Calculated properties

Q: What does r2SCAN+rVV10 with HSE06 band edges give for tetragonal BaNb4O6(001)/cubic ZnSe(100), lattice match 2 (remark: this method failed a lab check: a barrier's change between two metals on one substrate)?
A: The electron barrier is -0.0419 eV and the hole barrier is 2.38 eV.

Task: estimate the r2SCAN+rVV10 with HSE06 band edges result for the KMgF3(110) (cubic perovskite structure)/Hf(0001) interface.
Answer: electron barrier 2.65 eV

Q: What does r2SCAN+rVV10 with HSE06 band edges give for hexagonal Ru(10-11)/rhombohedral ZnSnF6(01-12) (remark: this method failed a lab check: a barrier's change between two metals on one substrate)?
A: The electron barrier is 0.226 eV and the hole barrier is 6.10 eV.

Q: What does r2SCAN with HSE06 band edges give for YGa6 on top of GaAs(110) (remark: this method failed its lab check)?
A: The electron barrier is 0.42 eV and the hole barrier is 0.80 eV.

Task: estimate the r2SCAN+rVV10 with HSE06 band edges result for rhombohedral Bi(0001)/cubic ZnS(100) (remark: this method failed a lab check: a barrier's change between two metals on one substrate).
Answer: electron barrier 1.86 eV and hole barrier 1.54 eV
In the lab, Bi on ZnS shows a Schottky barrier for electrons of 1.14 eV (300 K, n-type, highest reported value).

Q: What does DFT-HSE06 give for Al substituting for Si at the Mo(110)/4H-SiC(0001) interface (2D concentration of 1.22×10¹⁴ atoms per cm²) (remark: the cell has a built-in field; a lone dopant may differ; an idealized interface; the same calculation in r2SCAN failed its lab check on Si and Ge)?
A: The electron barrier is 2.44 eV and the hole barrier is 0.70 eV.

Q: What does r2SCAN+rVV10 with HSE06 band edges give for the Ga2O3(010) (β-gallia structure)/Ir(111) interface?
A: The electron barrier is 1.39 eV.
In the lab, Ir on Ga2O3 (β) shows a Schottky barrier for electrons of 1.29 eV (n-type, e-beam evaporated contact, ideality factor 1.45, I-V).

Q: What does r2SCAN+rVV10 with HSE06 band edges give for the ZrO2(101) (tetragonal zirconia structure)/W(110) interface?
A: The electron barrier is 1.67 eV.

Task: estimate the r2SCAN with HSE06 band edges result for LaCu2 on 6H-SiC(000-1) (remark: this method failed its lab check).
Answer: electron barrier 1.96 eV and hole barrier 0.95 eV

Q: What does r2SCAN+rVV10 with HSE06 band edges give for I4/mmm Pt2Si(101) on Fm-3m ThO2(111) (remark: this method failed a lab check: a barrier's change between two metals on one substrate)?
A: The electron barrier is 2.38 eV and the hole barrier is 3.65 eV.

Q: What does r2SCAN with HSE06 band edges give for ZrRu2 on top of 4H-SiC(0001) (remark: this method failed its lab check)?
A: The electron barrier is 1.09 eV and the hole barrier is 2.05 eV.

Task: estimate the r2SCAN with HSE06 band edges result for PdTe2 on ZnTe(001) (remark: this method failed its lab check).
Answer: electron barrier 1.75 eV and hole barrier 0.21 eV

Q: What does r2SCAN+rVV10 with HSE06 band edges give for cubic LaRh2(100)/tetragonal Sr2TiO4(001) (remark: this method failed a lab check: a barrier's change between two metals on one substrate)?
A: The electron barrier is 0.276 eV and the hole barrier is 3.26 eV.

Task: estimate the r2SCAN+rVV10 with HSE06 band edges result for P63mc Ru7B3(11-20) on P212121 BeO2H2(001) (remark: this method failed a lab check: a barrier's change between two metals on one substrate).
Answer: electron barrier 2.86 eV and hole barrier 4.75 eV

Q: What does r2SCAN with HSE06 band edges give for NiAs on top of InGaAs2(001) (remark: this method failed a lab check: a barrier's change between two contacts on one III–V crystal; this method failed a lab check: a barrier's change between two nitrides or other such compounds on Si or Ge)?
A: The electron barrier is 0.11 eV and the hole barrier is 0.41 eV.

Q: What does r2SCAN+rVV10 with HSE06 band edges give for hexagonal NiAs(10-10)/hexagonal MoSe2(0001) (remark: this method failed a lab check: a barrier's change between two metals on one substrate)?
A: The electron barrier is 0.93 eV and the hole barrier is 0.47 eV.

Task: estimate the r2SCAN+rVV10 with HSE06 band edges result for the MgWO4(010) (wolframite structure)/CuZn(110) interface.
Answer: electron barrier 0.96 eV

Task: estimate the r2SCAN+rVV10 with HSE06 band edges result for fcc Au(111)/cubic Bi4Si3O12(100), lattice match 3 (remark: this method failed a lab check: a barrier's change between two metals on one substrate).
Answer: electron barrier 2.22 eV and hole barrier 2.61 eV

Q: What does r2SCAN with HSE06 band edges give for SrGe on top of Ge(001)?
A: The electron barrier is 0.50 eV and the hole barrier is 0.16 eV.

Q: What does r2SCAN+rVV10 with HSE06 band edges give for Sc(0001)/monolayer antimonene (remark: the sheet didn't stay whole; this method failed a lab check: a barrier's change between two contacts, against spectra)?
A: The electron barrier is 1.07 eV and the hole barrier is 0.403 eV.

Task: estimate the r2SCAN with HSE06 band edges result for Hf2Si on top of SiGe(001).
Answer: electron barrier 0.534 eV and hole barrier 0.501 eV

Q: What does r2SCAN+rVV10 with HSE06 band edges give for fcc Th(100)/orthorhombic Ca3VN3(100) (remark: this method failed a lab check: a barrier's change between two metals on one substrate)?
A: The electron barrier is 0.72 eV and the hole barrier is 1.18 eV.

Q: What does r2SCAN+rVV10 with HSE06 band edges give for tetragonal Zr5Te4(100)/cubic MgSe2(110) (remark: this method failed a lab check: a barrier's change between two metals on one substrate)?
A: The electron barrier is 1.39 eV and the hole barrier is 1.27 eV.

Task: estimate the r2SCAN+rVV10 with HSE06 band edges result for CrB-type NiB(010)/cubic ScPdSb(100) (remark: this method failed a lab check: a barrier's change between two metals on one substrate).
Answer: electron barrier 0.527 eV and hole barrier -0.127 eV

Task: estimate the r2SCAN+rVV10 with HSE06 band edges result for fcc Al(110)/orthorhombic antiperovskite Sr3SiO(100) (remark: this method failed a lab check: a barrier's change between two metals on one substrate).
Answer: electron barrier 0.670 eV and hole barrier 0.0133 eV

Task: estimate the r2SCAN with hybrid band edges result for the interface between Si0.6Ho0.4O1.8 and 4H-SiC (remark: a learned potential made the glass; this method failed a lab check: barrier for electrons; 4f levels left out).
Answer: electron barrier 1.761 eV

Q: What does r2SCAN+rVV10 with HSE06 band edges give for hexagonal Sm(0001)/tetragonal Ca2ZnN2(110) (remark: this method failed a lab check: a barrier's change between two metals on one substrate; 4f levels left out)?
A: The electron barrier is 0.20 eV and the hole barrier is 1.40 eV.

Task: estimate the r2SCAN with HSE06 band edges result for LaIr2 on top of ZnO(10-10) (remark: this method failed its lab check).
Answer: electron barrier -0.13 eV and hole barrier 2.63 eV

Q: What does r2SCAN+rVV10 with HSE06 band edges give for the LaPO4(001) (monazite structure)/Au(111) interface?
A: The electron barrier is 4.21 eV.

Task: estimate the r2SCAN+rVV10 with HSE06 band edges result for orthorhombic Mo2C(010)/trigonal CaMg2Sb2(0001) (remark: this method failed a lab check: a barrier's change between two metals on one substrate).
Answer: electron barrier 0.594 eV and hole barrier 0.581 eV

Q: What does r2SCAN+rVV10 with HSE06 band edges give for Bi(0001) on Sn-ended CaSnO3(010) (orthorhombic perovskite structure)?
A: The electron barrier is 1.53 eV.

Q: What does r2SCAN+rVV10 with HSE06 band edges give for Pd(111) on BaO(001) (rock salt structure)?
A: The electron barrier is 1.95 eV.